Computed values

When monoclinic Ir2SiO6 (space group P21) is calculated with r2SCAN meta-GGA, the magnetic moment is 0.00 μB per formula unit. When MgZn2-type HfMn2 is calculated with HSEsol (remark: in its own antiferromagnetic order), the magnetic moment per formula unit is 0.00 μB. We ran r²SCAN+rVV10 on In2Se2S (space group I41md) and found that its total spin moment per formula unit is 0.00 μB. When cubic perovskite BaNpO3 is calculated with TM (remark: other calculations of this phase find no net moment), the total magnetic moment is 3.0 μB per formula unit.